With PBEsol+D3(BJ), we obtain for cubic CuSi (space group F$\bar{4}$3m, No. 216) a unit-cell volume of 141.5 Å³, a number of formula units Z of 4 and a volume per atom of 17.68 Å³.
With DFT-PBEsol, we obtain for orthorhombic Ba$_{2}$PtBi$_{2}$ (space group Immm, No. 71) a unit-cell volume of 330.6 Å³ and a number of formula units Z of 2.
Calculations on ε-cobalt monosilicide with DFT-r2SCAN yield a unit-cell volume (8 atoms) of 84.25 Å³.
With r2SCAN+rVV10, we obtain for monoclinic Cs$_{2}$S$_{2}$O$_{5}$ (space group C2/c, No. 15) a unit-cell volume of 778.0 Å³, a number of formula units Z of 4 and a volume per atom of 21.61 Å³.